DFT results

Ta7Ni in I4/mmm, #139 by MS-PBEl → volume of the unit cell 269.9 Å³, number of atoms in the cell 16
Zn2HfTiO6 in C2/m, #12 by RPBE+U → volume of the unit cell 263.1 Å³, number of atoms in the cell 20, volume per atom 13.16 Å³
InSb2Ga6Al3P12 in C2, #5 by GFN1-xTB (tight binding) → volume of the unit cell 1089 Å³, number of atoms in the cell 48
YZrIn in I4mm, #107 by HSE06 → volume of the unit cell (6 atoms) 153.4 Å³
BaAg2GeS3Se in P21 by HSE06 → volume of the unit cell 397.8 Å³, number of formula units Z 2
AlBiO4 in Cmmm, #65 by MACE-MPA-0 (machine-learned potential) → volume of the unit cell 141.5 Å³, number of formula units Z 2, volume per atom 11.79 Å³
La2Sc2BiSb in I4mm, #107 by AM05 → volume of the unit cell 344.3 Å³, number of formula units Z 2, volume per atom 28.69 Å³
TiZrCN in P4/mmm, #123 by PET-OMAD-S (machine-learned potential) → volume of the unit cell 43.92 Å³, number of atoms in the cell 4
cubic TiC by LDA → volume of the unit cell (8 atoms) 77.61 Å³
Li4Mn3Ti2O10 in P-1 by r²SCAN+U → volume of the unit cell 191.0 Å³, number of formula units Z 1
La3PdZn in C2/m by r²SCAN → volume of the unit cell (Z = 4) 549.2 Å³, volume per atom 27.46 Å³
tetragonal rutile SnO2 by PET-OMat-S (machine-learned potential) → volume of the unit cell 75.77 Å³, number of atoms in the cell 6, volume per atom 12.63 Å³
Hf6N in R-3, #148 by r²SCAN → volume of the unit cell (hexagonal axes, 21 atoms) 411.0 Å³
Mg3Al2Sb2 in R-3m, #166 by r²SCAN+rVV10 → volume of the unit cell (hexagonal axes, Z = 3) 486.4 Å³, volume per atom 23.16 Å³
MgCa in Pm-3m by BLYP → volume of the unit cell (Z = 1) 63.30 Å³
CdGePAs in R3m, #160 by PBEsol → volume of the unit cell (hexagonal axes, Z = 3) 290.4 Å³
L11 PtCu in R-3m, #166 by BEEF-vdW → volume of the unit cell (hexagonal axes, Z = 3) 85.85 Å³
Ni4Ga3Ge4 in R3m, #160 by r²SCAN → volume of the unit cell (hexagonal axes) 476.5 Å³, number of formula units Z 3, volume per atom 14.44 Å³
Cd3Zn2S3Se2 in P1 by Stillinger-Weber (force field) → volume of the unit cell 238.4 Å³, number of atoms in the cell 10
Ba4PI4Br in C2/m by PET-OMat-S (machine-learned potential) → volume of the unit cell 960.9 Å³, number of formula units Z 2
Hg7Se2Te5 in R3m by N12 → volume of the unit cell (hexagonal axes, 42 atoms) 1416 Å³, volume per atom 33.72 Å³
full-Heusler TiFe2Ge in Fm-3m, #225 by SCAN → volume of the unit cell 186.7 Å³, number of atoms in the cell 16
Pt3C in P-3, #147 by r²SCAN → volume of the unit cell (Z = 16) 906.2 Å³
1T-TaS2 in P-3m1, #164 by HSE06+D3(BJ) → volume of the unit cell (3 atoms) 54.04 Å³